| Formula | Space group | Case | Functional | Result |
|---|---|---|---|---|
| BaGeAs2O8 | C2/m | (001) biaxial strain, ε = -2% | DFT-PBEsol | minimum optical phonon frequency ω_min at the Γ point (imaginary modes negative) 62.91 cm^-1; direction-averaged optical dielectric constant 3.415; long-wavelength index of refraction (isotropic average) 1.848 |
| Mg2SeI2 | P-3m1 | - | r2SCAN+D3(BJ) | minimum optical phonon frequency ω_min at the Γ point (imaginary modes negative) 49.02 cm^-1; direction-averaged lattice contribution to the thermal conductivity at 300 K 2.429 W/mK; κ_L (⊥ c, 300 K) 3.338 W/mK; direction-averaged lattice contribution to the thermal conductivity at 300 K with every element isotopically pure 2.436 W/mK |
| IrPtSn4 | P4/mmm | +0.8% biaxial strain in the (001) plane | PET-OMat-S (machine-learned potential) | minimum optical phonon frequency ω_min at the Γ point (imaginary modes negative) 74.14 cm^-1 |
| CuNiRhTi | Pmmm | - | DFT-PBEsol | minimum optical phonon frequency ω_min at the Γ point (imaginary modes negative) 168.8 cm^-1 |
| Zn4Mg3S5Se2 | R3m | - | DFT (r2SCAN) | minimum optical phonon frequency ω_min at the Γ point (imaginary modes negative) 30.67 cm^-1 |
| Cu2CaSiTe4 | I-42m | - | HSEsol | minimum optical phonon frequency ω_min at the Γ point (imaginary modes negative) 25.05 cm^-1 |
| Mg2LiNi | P4/mmm | - | PET-OMat-S (machine-learned potential) | minimum optical phonon frequency ω_min at the Γ point (imaginary modes negative) 100.6 cm^-1 |
| Cu5Pb | R32 | - | DFT-PBEsol | minimum optical phonon frequency ω_min at the Γ point (imaginary modes negative) 33.07 cm^-1 |
| Zr2SiAsTe2 | P-4m2 | (001) biaxial strain, ε = +2.25% | rVV10 | minimum optical phonon frequency ω_min at the Γ point (imaginary modes negative) 64.06 cm^-1 |
| PtNbTa | P4/nmm | - | SevenNet-l3i5 (machine-learned potential) | minimum optical phonon frequency ω_min at the Γ point (imaginary modes negative) 65.62 cm^-1 |
| ordered In0.8Ga0.2N | I-4 | - | DFT (r2SCAN) | minimum optical phonon frequency ω_min at the Γ point (imaginary modes negative) 124.4 cm^-1 |
| Ti5MoCN5 | P3m1 | - | DFT-PBEsol | minimum optical phonon frequency ω_min at the Γ point (imaginary modes negative) 110.1 cm^-1 |